First-principles data

compound & functional & remark & result \\
\hline
sodium-doped SnSe with a dopant concentration of 10^19.9 cm⁻³, grown at 700 °C with anion share 1 and a hydrogen partial pressure of 10^−3 bar & HSE (33% exact exchange) & - & acceptor depth 0.00300 eV \\
cubic-phase GaN with a cubic AlN content of 30% and 10^16 magnesium dopant atoms per cm³ (growth at 920 °C, anion share 1) & VASP (PBEsol with hybrid band edges) & - & acceptor depth 0.222 eV \\
Mg-doped CuGaO$_2$ (10^20.6 cm⁻³) grown at 880 °C with an anion share of 1 and a Cu share of 1 & our DFT code (r2SCAN) & - & acceptor depth 0.452 eV \\
magnesium-doped AlN with a dopant concentration of 10^17 cm⁻³, grown at 1250 °C with anion share 1 and a hydrogen partial pressure of 10^0 bar & VASP (PBEsol) & hydrogen from H2 or its compound with the anion, whichever gives it the lower chemical potential & acceptor depth 0.253 eV \\
Cu$_2$O doped to 10^16.1 cm⁻³ with lithium and grown at 890 °C with the anion chemical potential a fraction 1 of the way from the anion-poor to the anion-rich limit & our DFT code (r2SCAN) & - & acceptor depth 0.145 eV; compensating charge density (log10 of the value in cm⁻³) 16.17 \\
GeO$_2$ doped to 10^18.3 cm⁻³ with aluminum, grown at 1100 °C in 10^−0.5 bar of hydrogen with the anion chemical potential a fraction 0.9 of the way from the anion-poor to the anion-rich limit, and subsequently annealed at 1100 °C & VASP (PBEsol with hybrid band edges) & hydrogen from H2 or its compound with the anion, whichever gives it the lower chemical potential & acceptor depth 0.313 eV \\
BP doped to 10^19.6 cm⁻³ with beryllium, grown at 1100 °C in 10^−1 bar of hydrogen with the anion chemical potential a fraction 0.5 of the way from the anion-poor to the anion-rich limit, and subsequently annealed at 700 °C & HSE (25% exact exchange, 33% in cubic BN) & - & acceptor depth 0.0820 eV \\
SnS doped to 10^19.7 cm⁻³ with sodium and grown at 400 °C with the anion chemical potential a fraction 1 of the way from the anion-poor to the anion-rich limit & HSE (33% exact exchange) with charged-cell correction & - & acceptor depth 0.00140 eV \\
sodium-doped Cu2O (10^16 cm⁻³) codoped with silver (10^20.3 cm⁻³) and grown at T = 1100 °C with anion share 1 & VASP (PBEsol with hybrid band edges) & - & acceptor depth 0.145 eV \\
Ge co-doped with Ga (10^20.44 cm⁻³) and Sn (10^20 cm⁻³) and grown at 900 °C & HSE (25% exact exchange in Si, 33% in Ge) & - & acceptor depth 0.00983 eV \\
GaN doped to 10^15.3 cm⁻³ with magnesium, grown at 950 °C in 10^0 bar of hydrogen with the anion chemical potential a fraction 1 of the way from the anion-poor to the anion-rich limit, and subsequently annealed at 950 °C & HSE (33% exact exchange) & hydrogen from H2 or its compound with the anion, whichever gives it the lower chemical potential & acceptor depth 0.461 eV \\